Sr2CaMgCd2Sb2As2 (Cm); HSE06; conventional cell volume: 558.7 Å³; number of formula units Z: 2
ZrCuAs2 (P4/nmm); r2SCAN; conventional cell volume: 135.4 Å³; number of atoms in the cell: 8
cubic SiC2N4 (Pn-3m); SCAN+rVV10; conventional cell volume: 290.9 Å³; number of atoms in the cell: 14
monoclinic InGaN2 (Cm); r2SCAN; conventional cell volume: 215.0 Å³; number of atoms in the cell: 16; volume per atom: 13.44 Å³
tetragonal Ti2Fe (I4/mmm); PET-OMat-S (machine-learned potential); conventional cell volume (Z = 2): 84.87 Å³
NbSbS2 (R-3m); LDA; conventional cell volume (hexagonal axes, 12 atoms): 239.5 Å³; volume per atom: 19.96 Å³
orthorhombic CuAg (Pmmn); r2SCAN; conventional cell volume: 58.25 Å³; number of atoms in the cell: 4
monoclinic V4Mo2C5 (C2/m); PBEsol; conventional cell volume (Z = 2): 220.9 Å³; volume per atom: 10.04 Å³
Ge3P5 (C2/m); HSE06; conventional cell volume (96 atoms): 2426 Å³
orthorhombic LiAlC (Pnma); r2SCAN; conventional cell volume (Z = 4): 119.8 Å³
tetragonal Li2HgSiSe4 (I-42m); r2SCAN; conventional cell volume (Z = 2): 384.0 Å³
monoclinic Na3CuAgAuC6 (Cm); r²SCAN+SOC; conventional cell volume: 426.3 Å³; number of formula units Z: 2; volume per atom: 17.76 Å³
tetragonal Cs2GeI2Br2 (I4/mmm); r²SCAN+rVV10; conventional cell volume (14 atoms): 572.5 Å³; volume per atom: 40.89 Å³
trigonal TaNbC (P3m1); PET-MAD-S 1.6 (machine-learned potential); conventional cell volume: 41.86 Å³; number of atoms in the cell: 3; volume per atom: 13.95 Å³
rhombohedral Ta2Nb6Ge (R-3); r2SCAN; conventional cell volume (hexagonal axes): 477.6 Å³; number of formula units Z: 3; volume per atom: 17.69 Å³
SnGeSiO6 (P312); revPBE0; conventional cell volume (9 atoms): 86.82 Å³
GeSn2C2 (R3m); r²SCAN+rVV10; conventional cell volume (hexagonal axes, Z = 6): 509.4 Å³
cubic NaH (Fm-3m); rev-vdW-DF2; conventional cell volume (8 atoms): 111.4 Å³
monoclinic SnGe7C4 (Cm); LDA; conventional cell volume: 367.3 Å³; number of formula units Z: 2
monoclinic PrZrO2N (P2_1/c); r2SCAN; conventional cell volume (Z = 4): 278.6 Å³; volume per atom: 13.93 Å³
Na6ZnSn2 (C2/m); PBEsol; conventional cell volume: 495.6 Å³; number of atoms in the cell: 18
orthorhombic SrNiGe3 (Fmm2); PBEsol; conventional cell volume (20 atoms): 371.6 Å³
tetragonal Cd2Hg3Te5 (I-4m2); SevenNet-l3i5 (machine-learned potential); conventional cell volume: 735.1 Å³; number of formula units Z: 2
face-centered cubic Ag; optB88-vdW; conventional cell volume (4 atoms): 72.98 Å³
tetragonal CeOs2Si2 (I4/mmm); PBE; conventional cell volume: 172.2 Å³; number of atoms in the cell: 10
BaSrRu2O6 (Imm2); PBEsol; conventional cell volume: 247.4 Å³; number of formula units Z: 2
Pt2CuGa (P4/mmm); r2SCAN; conventional cell volume (Z = 1): 55.84 Å³
monoclinic Mn3WO8 (P2); PBEsol (remark: not the ground state); conventional cell volume: 119.7 Å³; number of formula units Z: 1; volume per atom: 9.976 Å³
tetragonal Hf3SnO8 (P-4m2); PBE; conventional cell volume: 137.2 Å³; number of atoms in the cell: 12; volume per atom: 11.44 Å³
trigonal NbReS2Se2 (P3m1); LDA; conventional cell volume: 110.4 Å³; number of atoms in the cell: 6
orthorhombic Zn2IrPd5 (Cmmm); PET-MAD-S 1.6 (machine-learned potential); conventional cell volume: 228.6 Å³; number of formula units Z: 2; volume per atom: 14.29 Å³
orthorhombic GaTeI (Pmn2_1); r²SCAN+rVV10; conventional cell volume: 209.0 Å³; number of atoms in the cell: 6